Simulation summary

monoclinic CoPd4Pt3 (#12)
functional: DFT (r2SCAN)
DOS at the Fermi level: 1.00 per eV per atom

CaCdOS (P63mc), on the lattice of CaCdOSe
functional: SG4
lowest optical phonon frequency at Γ (imaginary shown as negative): 47.12 cm-1
average ε_∞: 5.135
static refractive index n(0) averaged over directions: 2.266
refractive index difference n_e − n_o: -0.092